trigonal CaScCu<sub>2</sub>Ga<sub>2</sub> (P-3m1) | r2SCAN meta-GGA | C<sub>11</sub>: 182 GPa | C<sub>12</sub>: 52.7 GPa | C<sub>13</sub>: 24.2 GPa | C<sub>33</sub>: 107 GPa | C<sub>44</sub>: 32.0 GPa | C<sub>14</sub>: 3.6 GPa
orthorhombic BaAu<sub>2</sub>SnTe<sub>4</sub> (I222) | r²SCAN+rVV10 | C<sub>44</sub>: 8.2 GPa | C<sub>55</sub>: 12.2 GPa | C<sub>66</sub>: 16.7 GPa
C22H18O6 (C2) | r²SCAN+rVV10 | C<sub>44</sub>: 1.8 GPa | C<sub>55</sub>: 14.1 GPa | C<sub>66</sub>: 6.1 GPa | C<sub>15</sub>: -0.5 GPa | C<sub>25</sub>: -0.7 GPa | C<sub>35</sub>: 5.6 GPa
TaIr (Pmma) | r2SCAN meta-GGA | C<sub>44</sub>: 68.6 GPa | C<sub>66</sub>: 90.7 GPa
orthorhombic VO<sub>2</sub>F (Pnma) | r²SCAN+rVV10 | C<sub>44</sub>: 37.8 GPa | C<sub>55</sub>: 25.7 GPa | C<sub>66</sub>: 36.3 GPa
orthorhombic TaFeCoPt (Pmmm) | r2SCAN meta-GGA | C<sub>44</sub>: 152 GPa | C<sub>55</sub>: 183 GPa | C<sub>66</sub>: 165 GPa
orthorhombic AgInS<sub>2</sub> | r2SCAN meta-GGA | C<sub>11</sub>: 77.2 GPa | C<sub>12</sub>: 49.8 GPa | C<sub>13</sub>: 44.4 GPa | C<sub>22</sub>: 77.0 GPa | C<sub>23</sub>: 45.1 GPa | C<sub>33</sub>: 92.7 GPa
rhombohedral CsBiF<sub>6</sub> (R-3) | r2SCAN meta-GGA | C<sub>11</sub>: 31.1 GPa | C<sub>12</sub>: 9.2 GPa | C<sub>13</sub>: 3.8 GPa | C<sub>33</sub>: 31.7 GPa | C<sub>44</sub>: 2.8 GPa | C<sub>14</sub>: -1.0 GPa